{"compound": "TaNbO2N2", "space_group": "C2/m", "system": "evaluated at temperature T = 600 K", "method": "DFT-r2SCAN", "κL along a in a single 100 nm grain [W/(m K)]": 2.6, "κL ∥ b (within one 100 nm grain) [W/(m K)]": 4.8, "c-axis κph within one 100 nm crystallite [W/(m K)]": 2.4}
{"compound": "AgPtF5", "space_group": "C2/c", "method": "HSE06 + SOC", "undoped Seebeck coefficient along the best-conducting direction at 900 K [μV/K]": -1101, "intrinsic S at T = 900 K along the principal axis with the second-largest σ [μV/K]": 854, "Seebeck coefficient S of the undoped material at 900 K along the principal axis of lowest conductivity [μV/K]": 320}
{"compound": "Ca6N3I2Cl", "space_group": "P-3m1", "method": "DFT-r2SCAN", "energy above hull (E_hull) [meV per atom]": 9, "cohesive energy Ec [eV per atom]": 4.08, "ρ [g/cm³]": 3.68, "spin-orbit-corrected formation energy per atom [eV per atom]": -1.515}
{"compound": "Ag2CdGeS4", "space_group": "Pmn21", "method": "DFT-r2SCAN", "a-axis hole mass mh,a [m_e]": 0.41, "hole effective mass along the b axis [m_e]": 2.2, "m*h,∥c [m_e]": 2.3}
{"compound": "Ho5In3", "space_group": "I4/mcm", "method": "DFT-r2SCAN", "intensity reflection coefficient at 450 nm [%]": 43, "intensity reflection coefficient at 550 nm [%]": 51, "intensity reflection coefficient at 633 nm [%]": 49, "intensity reflection coefficient at 650 nm [%]": 50}
{"compound": "KMgBiBr6", "space_group": "P312", "method": "LAK", "remark": "doubtful", "hole eff. mass (directional harmonic avg.) [m_e]": 4.630}
{"compound": "HfMnSi", "space_group": "P-62m", "method": "DFT-r2SCAN", "ratio of absorption cross-section to particle volume for a small sphere suspended in water at wavelengths of 400 to 700 nm [μm²/μm³]": 15, "ratio of absorption cross-section to particle volume for a small sphere suspended in water at wavelengths of 700 to 1350 nm [μm²/μm³]": 4.5}
{"compound": "Zr9Mo4O3", "space_group": "P63/mmc", "system": "(11-20) surface, ending in half a plane of Zr over 2 Zr", "method": "DFT-r2SCAN", "E_vac − EF [eV]": 3.24}